At the r2SCAN+rVV10 level, monoclinic Cs2Mg2Te3 (cesium magnesium telluride) (C2/m) shows a volume of the unit cell of 560.7 Å³ and a number of formula units Z of 2.
According to RPBE, hexagonal Cs2 O12 Te1 W3 (P63) (remark: it relaxed far from the starting structure) has a conventional cell volume of 660.6 Å³ and a number of atoms in the cell of 36.
According to r2SCAN+rVV10, orthorhombic As6 Be3 Ge2 Si1 (Pna21) has a conventional cell volume of 926.9 Å³, a number of formula units Z of 4 and a volume per atom of 19.31 Å³.
At the r2SCAN meta-GGA level, tetragonal ZrReSi (zirconium rhenium silicide) (P4122) shows a conventional cell volume (12 atoms) of 194.3 Å³ and a volume per atom of 16.19 Å³.
According to DFT (PBE), tetragonal LiCuF2 (lithium copper fluoride) (P4/mmm) has a unit-cell volume (4 atoms) of 44.31 Å³.
At the DFT (PBEsol) level, LaYPdCu (F-43m) shows a volume of the unit cell (Z = 4) of 353.0 Å³ and a volume per atom of 22.06 Å³.
According to r2SCAN meta-GGA, tetragonal intermetallic LaNi2Sn2 (I4/mmm) has a volume of the conventional unit cell of 202.9 Å³ and a number of formula units Z of 2.
According to r2SCAN meta-GGA, Pa2Ru3Si (R-3m) has a cell volume (hexagonal axes) of 306.9 Å³, a number of formula units Z of 3 and a volume per atom of 17.05 Å³.
At the PET-MAD-S 1.6 (machine-learned potential) level, Sr2CaGa2As4 (C2/m) shows a unit cell volume of 455.0 Å³, a number of atoms in the cell of 18 and a volume per atom of 25.28 Å³.
According to r2SCAN+D3(BJ)-ATM+SOC, trigonal As4 Ga3 In3 P2 (P3m1) has a cell volume of 292.9 Å³ and a number of formula units Z of 1.
According to PET-MAD-S 1.6 (machine-learned potential), rhombohedral ZrTi2MoN4 (zirconium titanium molybdenum nitride) (R3m) has a unit cell volume (hexagonal axes, Z = 3) of 246.6 Å³.
At the r2SCAN meta-GGA level, hexagonal Hf4ZnSnN2 (hafnium zinc tin nitride) (P-6m2) shows a unit cell volume of 128.3 Å³ and a number of formula units Z of 1.
At the rigid-ion Morse (force field) level, monoclinic SrCaMg4O6 (strontium calcium magnesium oxide) (C2) shows a volume of the unit cell (24 atoms) of 279.6 Å³.
According to GFN1-xTB (tight binding), In2GaN3 (P3m1) has a volume of the unit cell of 94.10 Å³, a number of atoms in the cell of 6 and a volume per atom of 15.68 Å³.
According to r2SCAN meta-GGA, hexagonal B11 Be1 Sc2 Y2 Zr2 (P-6m2) has a unit-cell volume of 198.9 Å³ and a number of atoms in the cell of 18.
At the r2SCAN meta-GGA level, hexagonal intermetallic CaCo2Ga9 (P6/mmm) shows a cell volume V (Z = 1) of 200.5 Å³ and a volume per atom of 16.71 Å³.